Computed values

## monoclinic Ti₂Si₂O₇ (space group C2/m, monoclinic), (001) face, outermost layer Si, subsurface O, from the bulk band edges
r2SCAN+U results
CBM depth below vacuum: 3.2 eV

## Sn3S4Se2 (space group C2/m), sheet, 1 layer
r2SCAN+D3(BJ) results
CBM depth below vacuum: 5.2 eV

## hexagonal BaAl(BO₃)F₂ (space group P-62c, hexagonal), (0001) face, outermost layer AlBO₃, subsurface F, from the bulk band edges
hybrid DFT (HSE06) results
CBM depth below vacuum: 0.7 eV

## monoclinic CsAuCl₄ (space group C2/c, monoclinic), (10-1) face, outermost layer Cl, subsurface Cl and CsAu, from the bulk band edges
r2SCAN+rVV10 results
CBM depth below vacuum: 5.4 eV

## tetragonal ordered MgSe₀.₂S₀.₈ (space group I4/mmm, tetragonal), (112) face, outermost layer half a plane of MgSe, subsurface MgS, from the bulk band edges
DFT (r2SCAN) results
CBM depth below vacuum: 2.3 eV

## monoclinic ScSe₂ (space group C2/m, monoclinic), (001) face, 20.9 Å slab
hybrid DFT (HSE06) results
CBM depth below vacuum: 4.2 eV

## ZrS2I2, Te substituting for S (site 2 of 2) in a sheet, 1 in 12
mTASK results
CBM depth below vacuum: 4.1 eV

## half-Heusler ScNiBi, (110) face, outermost layer ScNiBi, subsurface ScNiBi, from the bulk band edges
DFT (r2SCAN) results
CBM depth below vacuum: 3.6 eV

## tetragonal ordered Ga₀.₇₅Al₀.₂₅P (space group I-42m, tetragonal), (001) face, outermost layer half a plane of Ga, subsurface 2 P, from the bulk band edges
hybrid DFT (HSE06) results
CBM depth below vacuum: 3.1 eV

## orthorhombic Ni₂SiO₄ (space group Pnma, orthorhombic), (110) face, outermost layer half a plane of Ni, subsurface 2 O, SiO, O, Ni, half a plane of Ni and Ni, from the bulk band edges
hybrid DFT (HSE06) results
CBM depth below vacuum: 0.1 eV

## monoclinic Y₄N₂S₂Se (space group C2/m, monoclinic), (010) face, 5.7 Å slab
DFT (PBEsol) results
CBM depth below vacuum: 3.2 eV

## YBiO2I2 (space group P4mm), sheet, 3 layers
r2SCAN+rVV10 results
remark: doubtful
CBM depth below vacuum: 4.9 eV

## monoclinic Ba₂NbF₈ (space group Cm, monoclinic), (130) face, outermost layer F, subsurface 2 F, from the bulk band edges
DFT (r2SCAN) results
CBM depth below vacuum: 3.8 eV

## rock-salt KH, (110) face, outermost layer half a plane of KH, subsurface KH, from the bulk band edges
hybrid DFT (HSE06) results
CBM depth below vacuum: 0.1 eV